| compound | space group | system | functional | remark | result |
|---|---|---|---|---|---|
| SrTi(PO4)2 | C2/c, #15 | (311) surface, half a plane of O termination above half a plane of O and O, from the bulk band edges | r²SCAN | - | E_vac − E_CBM 4.98 eV |
| Sr8MgCu2 | C2/m, #12 | - | r²SCAN | - | size of the Cu NMR quadrupolar coupling CQ 3.92 MHz; highest pure quadrupole resonance frequency of copper 2.16 MHz |
| Cd4Te2SeS | I-42m, #121 | - | r2SCAN+rVV10 shifted to the HSE06 gap | - | refractive index in the long-wavelength limit 2.57; ε∞ 6.60; RI at 589 nm 2.76; double refraction at long wavelengths 0.010; birefringence value (Δn) at λ = 589 nm 0.059; optical absorption edge at 1 μm⁻¹ (direct transitions only) 1.43 eV |
| Tl2TiSb2Se6 | C2/m, #12 | - | r2SCAN+rVV10 | - | ⟨V_Bader⟩(Tl) 31.0 Å³; ⟨V_Bader⟩(Ti) 10.2 Å³; ⟨V_Bader⟩(Sb) 21.3 Å³; ⟨V_Bader⟩(Se) 31.8 Å³ |
| Ga4PAs2Sb | P-4m2, #115 | - | GGA-PBEsol | without LO-TO splitting | highest-frequency Γ mode without LO–TO splitting 336 cm⁻¹ |
| TiVFe2 | Fm-3m, #225 | - | r²SCAN | - | reflectivity for light of wavelength 450 nm 46 %; reflectivity for light of wavelength 550 nm 50 %; reflectivity for light of wavelength 633 nm 53 %; reflectivity for light of wavelength 650 nm 54 % |
| double perovskite Ba2CoMoO6 | - | - | PBEsol+DMFT | - | maximum long-time d-shell magnetic moment in the paramagnetic phase 2.823 μB; largest instantaneous d-shell moment m_inst 2.867 μB |
| Ba2BN2F | Pnma, #62 | temperature: 300 K | r²SCAN | - | 90% quantile of the κL-weighted phonon frequency distribution for a 100 nm grain size 107 cm⁻¹ |